Simulation summary

Compound & Symmetry & Theory & Result \\
\hline
SrMn3Al9 & C2/m & r²SCAN & elastic tensor component C46 -7.7 GPa \\
Ba6P3N & R-3 & r2SCAN+rVV10 & mean atoms-in-molecules (AIM) charge on Ba 1.27 e; mean atoms-in-molecules (AIM) charge on P -1.92 e; mean atoms-in-molecules (AIM) charge on N -1.87 e \\
AgZn2GaSe4 & Pc & DD-RSH-CAM with spin-orbit coupling & theoretical DD-RSH-CAM Eg(min. direct) − Eg(fundamental) 0.00 eV \\
ReOs3Ir3 (21-31) & P63/m & r²SCAN & surface energy 3.37 J/m² \\
Ba3BiI3 & Pm-3m & r2SCAN+rVV10 & barium electric field gradient (Vzz) -11.2 ×10²¹ V/m²; EFG asymmetry parameter η at the Ba site 0.00; magnitude of the Ba quadrupole coupling constant 63.8 MHz; Ba NQR frequency ν_NQR (highest line) 31.9 MHz; bismuth electric field gradient (Vzz) 0.00 ×10²¹ V/m²; iodine electric field gradient (Vzz) -10.7 ×10²¹ V/m² \\
CuIn2AsS2 & I-4m2 & HSE06+SOC & largest eigenvalue of the hole effective mass tensor 0.93 m0; effective hole mass for density of states calculations 1.2 m0; valence-band effective DOS at 300 K 3.5e+19 cm^-3 \\
Ta3RuN & Cmcm & r²SCAN & shortest Ta–N distance 2.16 angstrom; shortest Ta–Ru distance 2.67 angstrom \\
Ca4SeS3 & P2/c & r²SCAN & phonon contribution to the Helmholtz free energy (T = 50 K) 35 meV per atom; phonon contribution to the Helmholtz free energy (T = 100 K) 32 meV per atom; phonon contribution to the Helmholtz free energy (T = 200 K) 17 meV per atom; phonon contribution to the Helmholtz free energy (T = 298 K) -9 meV per atom; phonon contribution to the Helmholtz free energy (T = 600 K) -131 meV per atom; phonon contribution to the Helmholtz free energy (T = 1000 K) -351 meV per atom \\